Calculated properties

* orthorhombic Ni5Si3 [Cmmm, #65]: r2SCAN G 84.3 GPa, Young's modulus E 225 GPa, Poisson's ratio 0.33, density ρ 7.35 g/cm3, bulk modulus 221 GPa, elastic anisotropy (universal index) 0.60 [observed: Ni5Si3 (phase not stated): Young's modulus 176.58 GPa]